First-principles data

compound	space group	case	method	remark	result
weberite-type O₇TaY₃	C222₁	tantalum-site iron (FeTa)	r²SCAN with HSE06 band edges	further charges may be stable	no-phonon line energy for electron trapping by the defect in charge state -1 3.07 eV; structural relaxation energy after a defect of charge -1 captures an electron 1.49 eV; mean phonon energy Eph for capture of an electron by the -1 charge state 67 meV; peak emission energy Eem for electron capture at charge -1 (if radiative) 1.57 eV; FWHM at room temperature of the luminescence from electron capture by a centre of charge -1 0.80 eV
Cu₂MgO₁₂Si₄	P-1	-	r2SCAN	-	main component Vzz of the EFG tensor at Cu -17.9 ×10²¹ V/m²; η of the EFG at Cu 0.04; magnitude of the Cu quadrupole coupling constant 95.0 MHz; highest-frequency Cu NQR line 47.5 MHz; main component Vzz of the EFG tensor at Mg -2.13 ×10²¹ V/m²; η of the EFG at Mg 0.95